| Formula | Symmetry | Case | Method | Remark | net magnetization [Bohr magnetons per atom] |
|---|---|---|---|---|---|
| Y<sub>2</sub>Fe<sub>2</sub>Ni<sub>15</sub> | R-3m | - | r2SCAN meta-GGA | - | 0.70 |
| Mg<sub>3</sub>Fe<sub>3</sub>(PO<sub>4</sub>)<sub>4</sub> | P1 | - | r2SCANh | - | 0.00 |
| LuBiCl<sub>6</sub> | R3 | - | r2SCAN meta-GGA | - | 0.00 |
| Ni3Se4O10Cl2 | C2/m | - | r2SCAN+U | - | 0.11 |
| Pd3Pt5Au4 | P4/mmm | - | r2SCAN meta-GGA | the magnetic order is undecided | 0.16 |
| Ta<sub>2</sub>Ni<sub>9</sub>Ag | P4/mmm | - | r2SCAN meta-GGA | - | 0.00 |
| Cs3RbPu2Br9 | C2/m | - | r2SCAN+U | - | 0.73 |
| Pr<sub>4</sub>SiSe<sub>3</sub> | I4/mmm | - | r2SCAN+rVV10 | 4f moments left out | 0.00 |
| NaDyS<sub>2</sub> | R-3m | - | TM | - | 1.25 |
| Ta2NiO4Se2 | C2/c | - | r2SCAN meta-GGA | - | 0.00 |
| WRu<sub>2</sub>Si | - | (110)-oriented film, about 8 Å thick (on the ordered crystal's own axes), with Fe for the outermost Ru | r2SCAN meta-GGA | - | 0.46 |
| Am(H<sub>2</sub>SO<sub>4</sub>)<sub>2</sub>(HSO<sub>4</sub>)<sub>2</sub> | P-1 | - | r2SCAN+rVV10 | - | 0.26 |
| monoclinic Cd2 F8 Ru1 | #12 | - | r2SCAN meta-GGA | - | 0.00 |
| Na<sub>5</sub>NpO<sub>4</sub> | C2/m | - | r2SCAN meta-GGA | - | 0.00 |
| K<sub>3</sub>Au<sub>3</sub>Sb<sub>2</sub> | R-3m | - | r2SCAN meta-GGA | - | 0.00 |
| ZrTiVS6 | Cm | - | r2SCAN+D3(BJ) | - | 0.11 |
| Ba<sub>2</sub>LaIrO<sub>6</sub> | R-3 | - | r2SCAN meta-GGA | - | 0.20 |
| CdGdPtGe<sub>2</sub> | I-4m2 | - | r2SCAN meta-GGA | - | 1.41 |
| ScSbF<sub>6</sub> | C2 | - | r2SCAN+rVV10 | - | 0.00 |
| Ti<sub>12</sub>AgC<sub>8</sub>O<sub>8</sub> | R-3m | - | r2SCAN meta-GGA | - | 0.00 |
| Sc3Hf2TaCo6 | Cmmm | - | r2SCAN meta-GGA | - | 0.35 |
| Cu<sub>5</sub>I<sub>2</sub>O<sub>12</sub> | C2/m | - | r2SCAN+U | the magnetic order is undecided | 0.00 |
| KCeP<sub>4</sub>O<sub>12</sub> | P2<sub>1</sub> | - | r2SCAN+U | - | 0.06 |
| Ba<sub>3</sub>Ti<sub>3</sub>O<sub>8</sub> | P-1 | - | r2SCAN+U | - | 0.00 |
| Ag<sub>5</sub>Cu<sub>3</sub>(PO<sub>4</sub>)<sub>4</sub> | C2/c | - | r2SCAN+U | - | 0.00 |
| Ba<sub>3</sub>NiO<sub>4</sub> | R-3 | - | r2SCAN+U | - | 0.00 |
| Ba<sub>21</sub>Si<sub>2</sub>O<sub>5</sub> | Fd-3m | - | r2SCAN meta-GGA | - | 0.00 |
| CuAu<sub>3</sub>F<sub>9</sub> | C222<sub>1</sub> | - | r2SCAN meta-GGA | - | 0.08 |
| FeAsO<sub>4</sub> | C2 | on the lattice of FePO4 | r2SCAN meta-GGA | - | 0.00 |
| Hf5Zr6N15 | C2/m | - | r2SCAN meta-GGA | - | 0.00 |
| NaSr<sub>2</sub>LaFe<sub>2</sub>Os<sub>2</sub>O<sub>12</sub> | P4/mmm | - | r2SCAN+U | - | 0.00 |
| TlCrIrO6 | P312 | - | r2SCAN meta-GGA | - | 0.00 |